[r²SCAN] monoclinic MoTa2Ti2 (C2/m, #12): convex hull distance ΔE_hull = 47 meV/atom, E_coh = 6.23 eV/atom, DOS at the Fermi level = 1.12 per eV per atom, unrenormalised electronic heat capacity coefficient = 13.15 mJ/(mol K²), ρ_calc = 10.78 g/cc, SOC-corrected formation energy = -0.054 eV/atom
[r²SCAN] monoclinic Au5Ag5Pt2 (C2/m, #12): convex hull distance ΔE_hull = 21 meV/atom, E_coh = 3.62 eV/atom, DOS at the Fermi level = 0.25 per eV per atom, unrenormalised electronic heat capacity coefficient = 7.0 mJ/(mol K²), ρ_calc = 15.62 g/cc, SOC-corrected formation energy = -0.042 eV/atom
[r²SCAN] Ba3In2Ge3 (Cmcm): convex hull distance ΔE_hull = 52 meV/atom, E_coh = 3.43 eV/atom, DOS at the Fermi level = 0.18 per eV per atom, unrenormalised electronic heat capacity coefficient = 3.36 mJ/(mol K²), ρ_calc = 5.75 g/cc
[r²SCAN] monoclinic Fe2La2Si2N (C2/m, #12): convex hull distance ΔE_hull = 73 meV/atom, E_coh = 5.23 eV/atom, DOS at the Fermi level = 0.38 per eV per atom, unrenormalised electronic heat capacity coefficient = 6.23 mJ/(mol K²), ρ_calc = 6.00 g/cc
[r²SCAN] SrTi2As2O (P4/mmm): convex hull distance ΔE_hull = 31 meV/atom, E_coh = 5.05 eV/atom, DOS at the Fermi level = 0.24 per eV per atom, unrenormalised electronic heat capacity coefficient = 3.42 mJ/(mol K²), ρ_calc = 5.05 g/cc
[r²SCAN] orthorhombic Cr2ZrCP (Cmcm, #63): convex hull distance ΔE_hull = 43 meV/atom, E_coh = 5.33 eV/atom, DOS at the Fermi level = 0.41 per eV per atom, unrenormalised electronic heat capacity coefficient = 4.80 mJ/(mol K²), ρ_calc = 6.25 g/cc
[r²SCAN+U+rVV10] AgPbMn2Cl8 (P-1): convex hull distance ΔE_hull = 48 meV/atom, DOS at the Fermi level = 0.32 per eV per atom, unrenormalised electronic heat capacity coefficient = 9.0 mJ/(mol K²), ρ_calc = 4.03 g/cc, SOC-corrected formation energy = -1.217 eV/atom
[r²SCAN] rhombohedral Ti4CaS8 (R-3m, #166): convex hull distance ΔE_hull = 56 meV/atom, E_coh = 5.07 eV/atom, DOS at the Fermi level = 0.36 per eV per atom, unrenormalised electronic heat capacity coefficient = 11.0 mJ/(mol K²), ρ_calc = 3.09 g/cc
[r²SCAN] quaternary Heusler SnNiCoMn: convex hull distance ΔE_hull = 0.0 meV/atom, E_coh = 4.18 eV/atom, DOS at the Fermi level = 0.22 per eV per atom, unrenormalised electronic heat capacity coefficient = 2.12 mJ/(mol K²), ρ_calc = 8.79 g/cc, SOC-corrected formation energy = -0.215 eV/atom
[r²SCAN] tetragonal Ga4Au3PdLa2 (P-4m2, #115): convex hull distance ΔE_hull = 1 meV/atom, E_coh = 4.15 eV/atom, DOS at the Fermi level = 0.49 per eV per atom, unrenormalised electronic heat capacity coefficient = 11.5 mJ/(mol K²), ρ_calc = 10.15 g/cc, SOC-corrected formation energy = -0.813 eV/atom
[r²SCAN+rVV10] monoclinic IrBa4SI2 (P2/m, #10): convex hull distance ΔE_hull = 0.0 meV/atom, E_coh = 4.33 eV/atom, DOS at the Fermi level = 0.45 per eV per atom, unrenormalised electronic heat capacity coefficient = 8.56 mJ/(mol K²), ρ_calc = 5.67 g/cc, SOC-corrected formation energy = -1.498 eV/atom
[r²SCAN] cubic PdMgYb4 (F-43m, #216): convex hull distance ΔE_hull = 0.0 meV/atom, E_coh = 2.70 eV/atom, DOS at the Fermi level = 1.07 per eV per atom, unrenormalised electronic heat capacity coefficient = 15.12 mJ/(mol K²), ρ_calc = 7.97 g/cc, SOC-corrected formation energy = -0.390 eV/atom
[r²SCAN] hexagonal AlTi2O (P63/mmc, #194): convex hull distance ΔE_hull = 64 meV/atom, E_coh = 5.55 eV/atom, DOS at the Fermi level = 0.60 per eV per atom, unrenormalised electronic heat capacity coefficient = 5.64 mJ/(mol K²), ρ_calc = 4.50 g/cc
[r²SCAN] Y3Cu4As4O2 (I4/mmm): convex hull distance ΔE_hull = 33 meV/atom, E_coh = 4.91 eV/atom, DOS at the Fermi level = 0.23 per eV per atom, unrenormalised electronic heat capacity coefficient = 7.0 mJ/(mol K²), ρ_calc = 6.58 g/cc
[r²SCAN] orthorhombic Al9Ti2Y3 (Immm, #71): convex hull distance ΔE_hull = 88 meV/atom, E_coh = 4.31 eV/atom, DOS at the Fermi level = 0.36 per eV per atom, unrenormalised electronic heat capacity coefficient = 11.9 mJ/(mol K²), ρ_calc = 3.65 g/cc
[r²SCAN] tetragonal Pt2PoO4 (I41/a, #88): convex hull distance ΔE_hull = 76 meV/atom, E_coh = 4.23 eV/atom, DOS at the Fermi level = 0.27 per eV per atom, unrenormalised electronic heat capacity coefficient = 4.48 mJ/(mol K²), ρ_calc = 12.56 g/cc, SOC-corrected formation energy = -0.609 eV/atom
[r²SCAN] orthorhombic IrPtCa2N2 (Pmmm, #47): convex hull distance ΔE_hull = 0.0 meV/atom, E_coh = 5.23 eV/atom, DOS at the Fermi level = 0.27 per eV per atom, unrenormalised electronic heat capacity coefficient = 3.78 mJ/(mol K²), ρ_calc = 8.20 g/cc, SOC-corrected formation energy = -0.794 eV/atom
[r²SCAN] orthorhombic Mo3Zr2Si4 (Pnma, #62): convex hull distance ΔE_hull = 0.0 meV/atom, E_coh = 5.94 eV/atom, DOS at the Fermi level = 0.51 per eV per atom, unrenormalised electronic heat capacity coefficient = 10.89 mJ/(mol K²), ρ_calc = 6.89 g/cc
[r²SCAN+rVV10] orthorhombic CuLuFrS3 (Cmcm, #63): convex hull distance ΔE_hull = 16 meV/atom, DOS at the Fermi level = 0.51 per eV per atom, unrenormalised electronic heat capacity coefficient = 7.26 mJ/(mol K²), ρ_calc = 6.00 g/cc, SOC-corrected formation energy = -1.467 eV/atom
[r²SCAN] HfV4Mo5 (P4/mmm): convex hull distance ΔE_hull = 75 meV/atom, E_coh = 5.39 eV/atom, DOS at the Fermi level = 0.88 per eV per atom, unrenormalised electronic heat capacity coefficient = 20.7 mJ/(mol K²), ρ_calc = 9.51 g/cc, SOC-corrected formation energy = -0.071 eV/atom
[r²SCAN] La4Ga2N (C2/m): convex hull distance ΔE_hull = 59 meV/atom, E_coh = 4.56 eV/atom, DOS at the Fermi level = 0.67 per eV per atom, unrenormalised electronic heat capacity coefficient = 11.06 mJ/(mol K²), ρ_calc = 6.32 g/cc
[r²SCAN] Mo3Rh4 (Immm): convex hull distance ΔE_hull = 44 meV/atom, E_coh = 5.70 eV/atom, DOS at the Fermi level = 0.77 per eV per atom, unrenormalised electronic heat capacity coefficient = 12.74 mJ/(mol K²), ρ_calc = 11.52 g/cc
[r²SCAN] tetragonal Mn2NdSi2 (I4/mmm, #139): convex hull distance ΔE_hull = 0.0 meV/atom, DOS at the Fermi level = 0.63 per eV per atom, unrenormalised electronic heat capacity coefficient = 7.45 mJ/(mol K²), ρ_calc = 5.80 g/cc, net magnetic moment excluding 4f moments = 0.00 μB per formula unit
[r²SCAN] triclinic Bi3Sr5O12 (P-1, #2): convex hull distance ΔE_hull = 8 meV/atom, E_coh = 4.64 eV/atom, DOS at the Fermi level = 0.14 per eV per atom, unrenormalised electronic heat capacity coefficient = 6.8 mJ/(mol K²), ρ_calc = 6.75 g/cc, SOC-corrected formation energy = -2.075 eV/atom
[r²SCAN] NbTcP (Pnma): convex hull distance ΔE_hull = 0.0 meV/atom, E_coh = 6.16 eV/atom, DOS at the Fermi level = 0.67 per eV per atom, unrenormalised electronic heat capacity coefficient = 4.74 mJ/(mol K²), ρ_calc = 8.49 g/cc
[r²SCAN] ZrRhCu (Cmcm): convex hull distance ΔE_hull = 10 meV/atom, E_coh = 5.59 eV/atom, DOS at the Fermi level = 0.64 per eV per atom, unrenormalised electronic heat capacity coefficient = 4.50 mJ/(mol K²), ρ_calc = 8.86 g/cc
[r²SCAN] hexagonal CuPtIrMg3Y3 (P-6, #174): convex hull distance ΔE_hull = 0.0 meV/atom, E_coh = 4.45 eV/atom, DOS at the Fermi level = 0.76 per eV per atom, unrenormalised electronic heat capacity coefficient = 16.20 mJ/(mol K²), ρ_calc = 6.98 g/cc, SOC-corrected formation energy = -0.637 eV/atom
[r²SCAN] Li4Yb(BO3)2 (Pnnm): convex hull distance ΔE_hull = 19 meV/atom, E_coh = 5.50 eV/atom, DOS at the Fermi level = 0.12 per eV per atom, unrenormalised electronic heat capacity coefficient = 3.6 mJ/(mol K²), ρ_calc = 4.06 g/cc, SOC-corrected formation energy = -2.588 eV/atom
[r²SCAN] Mg2Ti (P-3m1): convex hull distance ΔE_hull = 55 meV/atom, E_coh = 2.65 eV/atom, DOS at the Fermi level = 0.53 per eV per atom, unrenormalised electronic heat capacity coefficient = 3.75 mJ/(mol K²), ρ_calc = 2.62 g/cc
[r²SCAN] tetragonal Pd3RhCa4 (P4/mmm, #123): convex hull distance ΔE_hull = 46 meV/atom, E_coh = 3.83 eV/atom, DOS at the Fermi level = 0.39 per eV per atom, unrenormalised electronic heat capacity coefficient = 7.28 mJ/(mol K²), ρ_calc = 5.77 g/cc
[r²SCAN] cubic AgCa3O4 (Pm-3m, #221): convex hull distance ΔE_hull = 8 meV/atom, E_coh = 5.03 eV/atom, DOS at the Fermi level = 0.16 per eV per atom, unrenormalised electronic heat capacity coefficient = 3.12 mJ/(mol K²), ρ_calc = 4.54 g/cc
[r²SCAN+rVV10] monoclinic Bi5Au2Ca4 (P2/m, #10): convex hull distance ΔE_hull = 100 meV/atom, E_coh = 3.33 eV/atom, DOS at the Fermi level = 0.38 per eV per atom, unrenormalised electronic heat capacity coefficient = 9.8 mJ/(mol K²), ρ_calc = 8.66 g/cc, SOC-corrected formation energy = -0.675 eV/atom